Compound & Symmetry & Case & Functional & Result \\
\hline
PbAs2O6 & P-31m & - & DFT-PBEsol & C44 46.01 GPa; Poisson's ratio (Voigt–Reuss–Hill average) 0.296; aggregate compressional wave velocity VP 5.567 km s⁻¹; transverse sound velocity vt of the polycrystalline aggregate 2.994 km s⁻¹; Debye temperature (elastic) 425.7 K \\
Li2MgPb3 & P4/mmm & wavelength: 633, thickness: 10 & PBEsol, from the optical spectrum & Drude plasma energy ħω_p 8.50 eV \\
lithium aluminum disulfide (LiAlS2) & I-42d & - & DFT-r2SCAN & calculated density 2.06 g/cc \\
YCBr & C2/m & - & vdW-DF-cx & ΔEf -1.18 eV per atom \\
Cs2NaCrCl6 & Fm-3m & - & r2SCAN+rVV10 & largest site-resolved magnetic moment 2.70 μ_B; net magnetization 0.00 T; energy of the lowest non-ferromagnetic order relative to the ferromagnetic state -1 meV per magnetic atom \\
U2SiAs & Cmcm & - & DFT-r2SCAN & largest site-resolved magnetic moment 2.40 μ_B; net magnetization 0.00 T; magnitude of the spin polarization at the Fermi level 0.0 %; energy of the lowest non-ferromagnetic order relative to the ferromagnetic state -9 meV per magnetic atom \\
Rb3CuTiSe4 & P2/c & - & DFT-r2SCAN & calculated density 3.80 g/cc; decomposition energy ΔEd (compound minus competing phases) 33 meV atom⁻¹; cohesive energy (E_coh) 3.59 eV per atom \\
CuTh2Te6 & Pm & - & r2SCAN+rVV10 & ωp,max/ωp,mid 22.1 \\